First-principles data

| crystal | case | theory | transition level below conduction band (+1/0) [eV] |
|---|---|---|---|
| wurtzite-stannite copper cadmium germanium sulfide | Cr on the Cu site (CrCu) | DD-RSH-CAM | 0.61 |